DFT results

64ZrO₂–36PbO glass (mol%) | DFT-r2SCAN (remark: a learned potential made the glass) | static relative permittivity: 23.479
Zr₀.₆₇Sc₀.₂₁Hf₀.₁₂O₀.₇₇₆N₀.₇₄₆ glass | DFT-r2SCAN (remark: a learned potential made the glass) | static relative permittivity: 29.988